Calculated properties

Q: What does r²SCAN + SOC give for tetragonal CsMn2P2 (I4/mmm, No. 139)?
A: The magnetocrystalline anisotropy coefficient is 0.42 MJ/m³ and the magneto-crystalline anisotropy energy E_MCA is 0.16 meV per magnetic atom.

Task: estimate the r²SCAN + SOC result for cubic MnIr2Zn (Fm-3m, No. 225).
Answer: magnetocrystalline anisotropy coefficient 20.2 MJ/m³ and magneto-crystalline anisotropy energy E_MCA 6.9 meV per magnetic atom

Q: What does r²SCAN + SOC give for orthorhombic Pd14CuAu (Amm2, No. 38)?
A: The magnetocrystalline anisotropy coefficient is 0.20 MJ/m³, the magneto-crystalline anisotropy energy E_MCA is 0.021 meV per magnetic atom and the spin magnetization is 0.25 T.

Q: What does r²SCAN + SOC give for orthorhombic SrSn2F11 (Cmmm, No. 65)?
A: The magnetocrystalline anisotropy coefficient is 0.027 MJ/m³ and the magneto-crystalline anisotropy energy E_MCA is 0.042 meV per magnetic atom.

Task: estimate the r²SCAN + SOC result for monoclinic MnSeS (C2/m, No. 12).
Answer: magnetocrystalline anisotropy coefficient 0.25 MJ/m³, magneto-crystalline anisotropy energy E_MCA 0.097 meV per magnetic atom, magnetic anisotropy field HK 1.1 T, hardness parameter κ 0.98, upper bound on (BH)_max 66 kJ/m³ and spin magnetization 0.58 T

Q: What does r²SCAN + SOC give for tetragonal TiMn2Co5 (I4/mmm, No. 139)?
A: The magnetocrystalline anisotropy coefficient is -0.75 MJ/m³, the magneto-crystalline anisotropy energy E_MCA is -0.064 meV per magnetic atom and the spin magnetization is 1.68 T.

Task: estimate the r²SCAN + SOC result for K4Mn3F10 (I4/mmm).
Answer: magnetocrystalline anisotropy coefficient 0.023 MJ/m³ and magneto-crystalline anisotropy energy E_MCA 0.013 meV per magnetic atom

Task: estimate the r²SCAN + SOC result for La2MnCuN (P4/mmm).
Answer: magnetocrystalline anisotropy coefficient -0.49 MJ/m³ and magneto-crystalline anisotropy energy E_MCA -0.31 meV per magnetic atom

Q: What does r²SCAN + SOC give for tetragonal Mn2TiGa (P4/mmm, No. 123)?
A: The magnetocrystalline anisotropy coefficient is 0.69 MJ/m³, the magneto-crystalline anisotropy energy E_MCA is 0.12 meV per magnetic atom, the magnetic anisotropy field HK is 2.3 T, the hardness parameter κ is 1.23, the upper bound on (BH)_max is 115 kJ/m³ and the spin magnetization is 0.76 T.

Task: estimate the r²SCAN + SOC result for C2H14Mn2N2O10P2 (P1).
Answer: magnetocrystalline anisotropy coefficient 0.025 MJ/m³ and magneto-crystalline anisotropy energy E_MCA 0.021 meV per magnetic atom

Task: estimate the r²SCAN + SOC result for tetragonal CrZrVO6 (P4_2nm, No. 102).
Answer: magnetocrystalline anisotropy coefficient -0.019 MJ/m³, magneto-crystalline anisotropy energy E_MCA -0.012 meV per magnetic atom and spin magnetization 0.36 T

Q: What does r²SCAN + SOC give for tetragonal Fe4NiPt5 (P4/mmm, No. 123)?
A: The magnetocrystalline anisotropy coefficient is 7.66 MJ/m³, the magneto-crystalline anisotropy energy E_MCA is 1.3 meV per magnetic atom, the magnetic anisotropy field HK is 15 T, the hardness parameter κ is 2.39, the upper bound on (BH)_max is 336 kJ/m³ and the spin magnetization is 1.30 T.

Task: estimate the r²SCAN + SOC result for monoclinic Ti3FeRh4 (C2/m, No. 12).
Answer: magnetocrystalline anisotropy coefficient 0.42 MJ/m³, magneto-crystalline anisotropy energy E_MCA 0.30 meV per magnetic atom, magnetic anisotropy field HK 3.2 T, hardness parameter κ 2.22, upper bound on (BH)_max 21 kJ/m³ and spin magnetization 0.33 T

Task: estimate the r²SCAN + SOC result for MnInCrO4 (Imma).
Answer: magnetocrystalline anisotropy coefficient 0.099 MJ/m³ and magneto-crystalline anisotropy energy E_MCA 0.026 meV per magnetic atom

Q: What does r²SCAN + SOC give for monoclinic Fe4Ni5Pt (C2/m, No. 12)?
A: The magnetocrystalline anisotropy coefficient is 2.56 MJ/m³, the magneto-crystalline anisotropy energy E_MCA is 0.21 meV per magnetic atom, the magnetic anisotropy field HK is 4.1 T, the hardness parameter κ is 1.13, the upper bound on (BH)_max is 501 kJ/m³ and the spin magnetization is 1.59 T.

Task: estimate the r²SCAN + SOC result for Ni5RhPt6 (Immm).
Answer: magnetocrystalline anisotropy coefficient 4.85 MJ/m³, magneto-crystalline anisotropy energy E_MCA 0.81 meV per magnetic atom, magnetic anisotropy field HK 22 T, hardness parameter κ 4.40, upper bound on (BH)_max 63 kJ/m³ and spin magnetization 0.56 T

Q: What does r²SCAN + SOC give for tetragonal VMn5Ga2 (I4/mmm, No. 139)?
A: The magnetocrystalline anisotropy coefficient is 0.34 MJ/m³, the magneto-crystalline anisotropy energy E_MCA is 0.041 meV per magnetic atom, the hardness parameter κ is 0.80, the upper bound on (BH)_max is 132 kJ/m³ and the spin magnetization is 0.81 T.

Q: What does r²SCAN + SOC give for trigonal TlVAsI6 (P312, No. 149)?
A: The magnetocrystalline anisotropy coefficient is 0.065 MJ/m³ and the magneto-crystalline anisotropy energy E_MCA is 0.14 meV per magnetic atom.

Task: estimate the r²SCAN + SOC result for monoclinic Ca2MnRh2 (C2/c, No. 15).
Answer: magnetocrystalline anisotropy coefficient 0.34 MJ/m³ and magneto-crystalline anisotropy energy E_MCA 0.22 meV per magnetic atom

Q: What does r²SCAN + SOC give for low-temperature CrI3?
A: The magnetocrystalline anisotropy coefficient is 0.39 MJ/m³, the magneto-crystalline anisotropy energy E_MCA is 0.34 meV per magnetic atom, the magnetic anisotropy field HK is 3.9 T, the hardness parameter κ is 2.77, the upper bound on (BH)_max is 13 kJ/m³ and the spin magnetization is 0.25 T.
Measurements on it find a saturation magnetisation of 0.269 T (BiI3 type). Measurements on CrI3 (P3112) find a magnetic anisotropy constant of 0.31 MJ/m³ (1.5 K, K1).

Task: estimate the r²SCAN + SOC result for MnNi2Pd8 (C2/m).
Answer: magnetocrystalline anisotropy coefficient 0.25 MJ/m³, magneto-crystalline anisotropy energy E_MCA 0.083 meV per magnetic atom, magnetic anisotropy field HK 0.99 T, hardness parameter κ 0.88, upper bound on (BH)_max 82 kJ/m³ and spin magnetization 0.64 T

Task: estimate the r²SCAN + SOC result for orthorhombic MoCrRuPt (Pmmm, No. 47).
Answer: magnetocrystalline anisotropy coefficient 5.56 MJ/m³, magneto-crystalline anisotropy energy E_MCA 2.0 meV per magnetic atom, magnetic anisotropy field HK 42 T, hardness parameter κ 7.96, upper bound on (BH)_max 22 kJ/m³ and spin magnetization 0.33 T

Task: estimate the r²SCAN + SOC result for CrMn6GaN2 (P4/mmm).
Answer: magnetocrystalline anisotropy coefficient -0.36 MJ/m³, magneto-crystalline anisotropy energy E_MCA -0.040 meV per magnetic atom and spin magnetization 0.95 T

Q: What does r²SCAN + SOC give for Li4AlRuO6 (C2)?
A: The magnetocrystalline anisotropy coefficient is 0.95 MJ/m³ and the magneto-crystalline anisotropy energy E_MCA is 0.61 meV per magnetic atom.

Task: estimate the r²SCAN + SOC result for tetragonal Co4Pt3 (I4/mmm, No. 139).
Answer: magnetocrystalline anisotropy coefficient -3.28 MJ/m³, magneto-crystalline anisotropy energy E_MCA -0.46 meV per magnetic atom and spin magnetization 1.14 T

Q: What does r²SCAN + SOC give for tetragonal Ca2FeNi3As4 (P-4m2, No. 115)?
A: The magnetocrystalline anisotropy coefficient is -0.50 MJ/m³ and the magneto-crystalline anisotropy energy E_MCA is -0.51 meV per magnetic atom.

Q: What does r²SCAN + SOC give for tetragonal TiNi9Zn2 (P4/mmm, No. 123)?
A: The magnetocrystalline anisotropy coefficient is 0.084 MJ/m³, the magneto-crystalline anisotropy energy E_MCA is 0.0087 meV per magnetic atom, the magnetic anisotropy field HK is 0.83 T, the hardness parameter κ is 1.28, the upper bound on (BH)_max is 13 kJ/m³ and the spin magnetization is 0.25 T.

Task: estimate the r²SCAN + SOC result for rhombohedral Sr3Rh2O9 (R-3c, No. 167).
Answer: magnetocrystalline anisotropy coefficient 1.58 MJ/m³ and magneto-crystalline anisotropy energy E_MCA 0.88 meV per magnetic atom